Computed values

NaOsH2Cl8 (space group C2/m)
functional: r2SCAN+rVV10
effective mass of electrons along the crystallographic b axis: 1.9 m0
a-axis electron effective mass: 9.7 m0

RbPo (space group Pbam)
functional: r2SCAN+rVV10
a-axis electron effective mass: 0.37 m0
effective mass of electrons along the crystallographic b axis: 0.72 m0
electron effective mass along the c axis: 1.8 m0

RaCa2MgSi2O8 (space group P-3)
functional: r2SCAN
effective mass of electrons in the (001) plane: 0.38 m0
electron effective mass along the c axis: 0.44 m0

C11H7BF9N3 (space group P2_1)
functional: r2SCAN+rVV10
electron effective mass at 11° from [101]: 20 m0
effective mass of electrons along the crystallographic b axis: 21 m0
electron effective mass at 5° from [10−1]: 35 m0